formula  space group  case  method  refractive-index anisotropy at 1064 nm
Cl1 Na4 O12 V3 Zn3  P-43n  wavelength: 1064  crystal optics for second-harmonic generation (r²SCAN's bands, shifted to HSE06's gap)  0.000